{"compound": "TiSe3 (titanium triselenide)", "space_group": "P2_1/m", "method": "r²SCAN+rVV10", "conventional cell volume [Å³]": 174.0, "number of atoms in the cell": 8}